HSE06 gives CsZnScS3 [#63] a calculated least direct gap of 3.24 eV.

a learned potential, harmonic, on a structure that the potential relaxed and DFT didn't gives Na2LiB3O6 [#15] (element: Li) a lowest optical phonon at Γ (negative if imaginary) by a learned potential of 80 cm⁻¹, a highest phonon at Γ without the LO shift by a learned potential of 1597 cm⁻¹, a lowest phonon among the waves that double the cell (negative if imaginary) by a learned potential of 40 cm⁻¹, a most imaginary phonon (negative, or 0 if there is none) by a learned potential of 0 cm⁻¹, a top of the phonon spectrum by a learned potential of 1613 cm⁻¹ and a mean phonon frequency by a learned potential of 547 cm⁻¹.

r²SCAN gives Li3Pt2Ag [#164] a formation energy of -0.45 eV/atom.

vdW-DF-cx predicts that a two-dimensional (2D) nanosheet of InTaS2Se2 [#6] (3 layers) (remark: doubtful: the gap is so narrow that the bands may be crossed or inverted) has a calculated band gap of 0.04 eV.

r²SCAN predicts that Pb2Al2O5 [#15] has a calculated band gap of 3.44 eV.

r²SCAN gives LaAuAl [#62] a volume of 23.2 Å³/atom.

r2SCAN+U predicts that perovskite FeTiO3 [#62] has a shear modulus of 96 GPa and a Young's modulus of 251 GPa.

PBEsol+D3 predicts that delafossite CuAlO2 [R-3m] (-0.5% biaxial strain in the (0001) plane) has an energy relative to the unstrained cell of 0.554 meV/atom and a mean in-plane stress, positive in tension of -1.917 GPa.